ordered TiSe0.75S0.25 (P-6m2) / r²SCAN / unit cell volume (8 atoms): 138.9 Å³ / volume per atom: 17.36 Å³
BaCaLa2O2F6 (Pmma) / r²SCAN / cell volume V: 390.5 Å³ / number of formula units Z: 2
Ag8Sn3 (C2/m) / r2SCAN+SOC / unit cell volume (22 atoms): 420.4 Å³ / volume per atom: 19.11 Å³
Sn4CdHgSe2Te4 (C2) / HSE03 (remark: doubtful: it relaxed to a cell whose proportions differ from the given one's by over 8%) / cell volume (24 atoms): 739.4 Å³ / volume per atom: 30.81 Å³
Sr5Nb2V2O15 (P3m1) / HSE06 / unit cell volume (24 atoms): 299.8 Å³ / volume per atom: 12.49 Å³
delta-titanium hydride / PET-MAD-S 1.6 (machine-learned potential) / conventional cell volume (12 atoms): 86.67 Å³ / volume per atom: 7.223 Å³
ordered PbZr0.5Ti0.5O3 (I4mm) / r²SCAN / unit-cell volume (20 atoms): 271.6 Å³
CuMg2InSe4 (I-42m) / r²SCAN / volume of the unit cell: 406.9 Å³ / number of atoms in the cell: 16 / volume per atom: 25.43 Å³
Sn2Si5C (P3m1) / PBEsol / conventional cell volume: 164.2 Å³ / number of formula units Z: 1
ordered Mg0.5Cd0.5Zn2Rh4Ge (I4/mmm) / r²SCAN / volume of the conventional unit cell: 443.9 Å³ / number of atoms in the cell: 32
In2NbCl4F2 (C2/m) / r2SCAN+rVV10 / volume of the unit cell: 419.2 Å³ / number of formula units Z: 2 / volume per atom: 23.29 Å³
TiSnO4 (I41/a) / SevenNet-l3i5 (machine-learned potential) / volume of the conventional unit cell: 266.2 Å³ / number of atoms in the cell: 24
Li6YSb3 (R-3m) / r2SCAN+rVV10 / cell volume V (hexagonal axes): 587.1 Å³ / number of atoms in the cell: 30
TaNiGa (P-62m) / PBEsol / unit-cell volume: 125.1 Å³ / number of formula units Z: 3
ScTi4P5 (P-3m1) / r2SCAN+rVV10 / conventional cell volume: 958.8 Å³ / number of atoms in the cell: 60 / volume per atom: 15.98 Å³
LiCdAlS3 (Cm) / r2SCAN+SOC / unit-cell volume: 257.2 Å³ / number of formula units Z: 2 / volume per atom: 21.43 Å³
ZnAl2SnO6 (R3) / MACE-MPA-0 (machine-learned potential) / unit-cell volume (hexagonal axes): 303.8 Å³ / number of formula units Z: 3 / volume per atom: 10.13 Å³
WNi7 (P-6m2) / PBEsol / cell volume: 87.63 Å³ / number of atoms in the cell: 8
CdZn5SSe5 (Pm) / LDA / unit cell volume: 270.0 Å³ / number of formula units Z: 1
Fe4Rh5Zn (P4/mmm) / PET-OMat-S (machine-learned potential) / volume of the conventional unit cell (Z = 1): 136.1 Å³
AuNiO2 (R-3m) / PBEsol / unit cell volume (hexagonal axes): 133.8 Å³ / number of atoms in the cell: 12
silver fluoride (P63/mmc) / r²SCAN / unit cell volume (Z = 2): 56.72 Å³
chalcopyrite zinc tin arsenide (I-42d) / PBEsol / cell volume: 401.5 Å³ / number of formula units Z: 4
CuZnRuO4 (Imma) / r²SCAN / cell volume: 305.8 Å³ / number of formula units Z: 4
CZTSe (Aem2) / PET-OMat-S (machine-learned potential) / cell volume (32 atoms): 771.6 Å³
Li2Ti5Mo3O20 (Pnc2) / r2SCANh / cell volume (Z = 2): 627.6 Å³ / volume per atom: 10.46 Å³
K11La13N2S23 (Pm) / r²SCAN / unit cell volume: 1370 Å³ / number of formula units Z: 1
NiAsSe (Pmn21) / optPBE-vdW / volume of the conventional unit cell (Z = 2): 107.5 Å³ / volume per atom: 17.91 Å³
ZrNiAl-type LaPdSn / r²SCAN / unit cell volume (Z = 3): 216.4 Å³ / volume per atom: 24.04 Å³
cadmium thioaluminate (R-3m) / MACE-MPA-0+D3(BJ) (machine-learned potential) / volume of the conventional unit cell (hexagonal axes, 21 atoms): 455.3 Å³
LiCa7La16Sn8O48 (P-1) / HSE06 / unit cell volume (Z = 1): 1140 Å³ / volume per atom: 14.25 Å³
HfNb2C2 (C2/m) / r²SCAN / volume of the conventional unit cell (Z = 2): 138.9 Å³